Calculated properties

Compound, Symmetry, Method, Remark, Result
cubic NaBaSrO₆Cl, F-43m, PBE+D3(BJ), -, conventional cell volume 499.7 Å³; number of atoms in the cell 40
Fe5In2Si, Fmmm, PET-OMat-S (machine-learned potential), not the ground state, conventional cell volume (Z = 4) 440.8 Å³
rhombohedral RbIn, R-3m, r2SCAN meta-GGA, -, conventional cell volume (hexagonal axes) 672.1 Å³; number of formula units Z 6; volume per atom 56.01 Å³
GaAl2BP4, R3m, DFT-LDA, -, conventional cell volume (hexagonal axes) 425.8 Å³; number of atoms in the cell 24
orthorhombic iron trifluoride, Immm, PBE+U, -, conventional cell volume 323.5 Å³; number of atoms in the cell 16
Ba2VO4, I4/mmm, DFT-LDA, -, conventional cell volume (14 atoms) 197.8 Å³
trigonal Ta₂Ru, P-3m1, WC, -, conventional cell volume 96.91 Å³; number of atoms in the cell 6; volume per atom 16.15 Å³
Cs2Se, P63/mmc, rev-vdW-DF2, -, conventional cell volume 241.7 Å³; number of formula units Z 2
CdIn4P4S, R3m, r2SCAN+rVV10, -, "conventional cell volume (hexagonal axes, 30 atoms) 762.9 Å³; volume per atom 25.43 Å³"
orthorhombic Cs₅TaS₄Cl₂, Pmmn, HSE06 hybrid DFT, -, conventional cell volume 991.4 Å³; number of atoms in the cell 24
tetragonal YInOSe₂, P4/nmm, HISS+SOC, -, conventional cell volume (Z = 2) 209.6 Å³
SrClF, R-3m, r2SCAN+rVV10, -, "conventional cell volume (hexagonal axes, 18 atoms) 416.0 Å³; volume per atom 23.11 Å³"
orthorhombic PtAl₄, Ccce, vdW-DF, -, conventional cell volume (Z = 4) 374.9 Å³
tetragonal Sc₂ZrIn, I-4m2, DFT (PBEsol), -, conventional cell volume 173.9 Å³; number of atoms in the cell 8
trigonal CdMgS₂, P3m1, MACE-MPA-0+D3(BJ) (machine-learned potential), -, conventional cell volume (4 atoms) 95.01 Å³
ε-dititanium nitride, P4₂/mnm, r2SCAN+SOC, -, conventional cell volume 73.62 Å³; number of atoms in the cell 6